Calculated properties

Na5InO4 in P2/m was studied in SevenNet-l3i5 (machine-learned potential), where its formation enthalpy equals -1.3 eV atom⁻¹.

NiBaO₃ in P6₃mc, No. 186 was studied in HSE (remark: doubtful: it includes the strain energy of another functional's geometry), where its formation enthalpy equals -1.8 eV atom⁻¹.

AlB$_3$P$_4$ in R3m was studied in SCAN (remark: doubtful: it includes the strain energy of another functional's geometry), where its formation enthalpy equals -0.3 eV atom⁻¹.

Sr$_2$AgBi in Fm$\bar{3}$m was studied in HSE (remark: doubtful: it includes the strain energy of another functional's geometry), where its formation enthalpy equals -0.7 eV atom⁻¹.